Computed values

r²SCAN+rVV10 predicts that Rb2NiMnSe4 in Fddd, no. 70 has a magnetic moment of 0.00 μB/formula unit.